crystal; space group; method; result
Nb3Be2B2; Immm; r2SCAN; cell volume V (14 atoms) 159.0 Å³
Sc3Zr2Sn3; P63/mcm; r2SCAN; "unit cell volume 373.3 Å³; number of formula units Z 2"
La2ScAlO6; R-3; SevenNet-0 (machine-learned potential); "cell volume (hexagonal axes, 30 atoms) 369.4 Å³; volume per atom 12.31 Å³"
ZnGaNS; Pmc2_1; r2SCAN; "conventional cell volume (8 atoms) 120.7 Å³; volume per atom 15.09 Å³"
In2Ga2AsSb3; Pm; PET-OMat-S (machine-learned potential); "unit cell volume 252.2 Å³; number of formula units Z 1"
Mo2N; Pmmn; PET-OMat-S (machine-learned potential); volume of the unit cell (6 atoms) 72.51 Å³
In2SeS; Amm2; PET-OMat-S+D3(BJ) (machine-learned potential); "cell volume V 445.8 Å³; number of atoms in the cell 16"
Hf3SiO8; I-42m; r²SCAN+rVV10; unit cell volume (Z = 2) 251.5 Å³